1. Na4CaSI4 (#139): DFT-r2SCAN net magnetic moment 0.00 μB per formula unit
2. titanium diphosphide (TiP2) (#62): DFT-r2SCAN net magnetic moment 0.00 μB per formula unit
3. Rb2Re3Se6 (#15): DFT-r2SCAN net magnetic moment 0.00 μB per formula unit
4. FeCo4Ni (#156): DFT-r2SCAN (remark: another spin order may be lower) net magnetic moment 10.19 μB per formula unit
5. Co2PdNi3 (P2/m): DFT-r2SCAN (remark: another spin order may be lower) net magnetic moment 6.28 μB per formula unit
6. Ag2HfCl6 (#162): r2SCAN+rVV10 net magnetic moment 0.00 μB per formula unit
7. Mn2Pd7Au3 (#69): DFT-r2SCAN net magnetic moment 0.00 μB per formula unit
8. KFeAgF6 (#5): HSE12 (remark: another spin order may be lower) net magnetic moment 4.00 μB per formula unit
9. Co3Ni (#187): DFT-HSE06 (remark: doubtful: the cells may be in different spin or electronic states, so their differences needn't come from the stated change) net magnetic moment 6.48 μB per formula unit
10. LaMn2GeSi (#107): DFT-PBEsol (remark: other calculations of this phase find no net moment) net magnetic moment 3.51 μB per formula unit
11. Cd(VO)2(PO4)2 (#43): r2SCAN+U net magnetic moment 2.00 μB per formula unit
12. Ni5LiP (#123): LDA+SOC net magnetic moment 0.00 μB per formula unit
13. AgS (#63): r2SCAN+rVV10 net magnetic moment 0.00 μB per formula unit
14. Cs2CuP (#63): DFT-HSE06 net magnetic moment 0.00 μB per formula unit
15. Y4GaS2 (#63): DFT-r2SCAN net magnetic moment 0.2 μB per formula unit
16. ScTiH4 (R-3m): rev-vdW-DF2 net magnetic moment 0.00 μB per formula unit
17. Mg2Si5N8 (Cc): DFT-r2SCAN net magnetic moment 0.00 μB per formula unit
18. GdCu2Ge2 (#139): DFT-r2SCAN (remark: other calculations of this phase find no net moment) net magnetic moment 7.05 μB per formula unit
19. PbTe7S8O32 (#1): DFT-HSE06 net magnetic moment 0.00 μB per formula unit
20. LiCr2Mo3O12 (#2): r2SCAN+U net magnetic moment 0.00 μB per formula unit
21. orthorhombic yttrium orthoferrite: vdW-DF3-opt2 (remark: in its own antiferromagnetic order) net magnetic moment 0.00 μB per formula unit
22. molybdenum dioxide (MoO2) (#225): SOGGA net magnetic moment 2.00 μB per formula unit
23. Ba2Ti13O22 (#4): r2SCAN+U net magnetic moment 0.00 μB per formula unit
24. Ru2Sb (Fm-3m): r2SCAN+rVV10 net magnetic moment 1.34 μB per formula unit